[r2SCAN+rVV10] γ-aluminum oxyhydroxide (Cmc2_1): energy above hull (E_hull) = 14 meV/atom, cohesive energy = 5.48 eV/atom, density = 3.14 g/cm^3; vs experiment: AlO(OH) (diaspore, α, Pnma): density = 3400 kg/m³, or 3.4 g/cm³ (298 K)
[hybrid DFT (HSE06)] RbLiCrO4 (P6_3): calculated widest DOS gap near the Fermi level E_F = 4.400 eV, calculated occupied-unoccupied gap = 4.400 eV
[r2SCAN+rVV10] Nb3BrCl7 (Cm): stiffness coefficient c44 = 5.4 GPa, stiffness coefficient c55 = 7.3 GPa, stiffness coefficient c66 = 40.2 GPa, stiffness coefficient c15 = -2.3 GPa, stiffness coefficient c25 = 2.2 GPa, stiffness coefficient c35 = -1.2 GPa
[r2SCAN with HSE06 band edges] Ca3N2 (R-3c), interstitial H: (+1/−1) defect level above the top of the valence band = 1.58 eV, (+1/−1) defect level below the bottom of the conduction band = 0.14 eV
[hybrid DFT (HSE06)] Na3Ag3CuCl8 (C2/m): largest sphere-integrated Cu moment magnitude = 0.68 μ_B
[r2SCAN+U] Na6MnCl8 (Fm-3m): E(VB) − E(VB−1) in the spin channel of the valence-band maximum = 0.03 eV
[r2SCAN+rVV10] BaAu2GeTe4(001) surface (I222), AuTe2-terminated, with BaGe beneath: γ_surf = 0.37 J/m2
[DFT (r2SCAN)] Na3Ta2NbN6 (C2/m): CBM effective mass = 0.70 m_0
[DFT (r2SCAN)] Sr2Mg3Zn2 (C2/m): reflectivity at 450 nm = 65 %, reflectivity at 550 nm = 68 %, reflectivity at 633 nm = 71 %, reflectivity at 650 nm = 72 %
[r2SCAN+U] Ni4TiGeO8 (F-43m): CBM effective mass = 0.43 m_0
[DFT (r2SCAN)] La2Ir4AlGe3 (P-4m2): reflectivity at 450 nm = 44 %, reflectivity at 550 nm = 48 %, reflectivity at 633 nm = 48 %, reflectivity at 650 nm = 49 %
[DFT (r2SCAN)] Sc3RhGa5 (P-62m): interband contribution to ε_2 at 3 eV = 17, interband contribution to ε_2 at 5 eV = 11
[DFT (r2SCAN)] Cr3N2 (R-3c): total magnetic moment per atom = 0.42 μ_B/atom
[DFT (r2SCAN)] SrMgGa2Al2 (P-3m1): CIELAB lightness L* = 82, a* coordinate in CIELAB color space = 0.00, color parameter b* = -3, C* = 3
[DFT (PBEsol)] AgCuZnSnTe4 (Ama2): DOS near E_F (about ±0.4 eV) = 0.283 states/eV per atom, ΔE relative to the I-4 configuration = 21.61 meV/atom
[r2SCAN+rVV10] vanadium dioxyfluoride(010) surface (Cc): VBM depth below vacuum = 8.70 eV